Computed values

SrGe2O5 in Pbam, No. 55 by r2SCAN -> cell volume V 370.9 Å³, number of formula units Z 4, volume per atom 11.59 Å³
Ga2Co3Ta in P-3m1, No. 164 by PBEsol -> cell volume V (6 atoms) 73.98 Å³
Pt3LaB in P4mm, No. 99 by PBEsol -> cell volume V (Z = 1) 81.77 Å³, volume per atom 16.35 Å³
SnHgCu2Te4 in Fmm2, No. 42 by OFR2 -> cell volume V (Z = 4) 946.4 Å³, volume per atom 29.57 Å³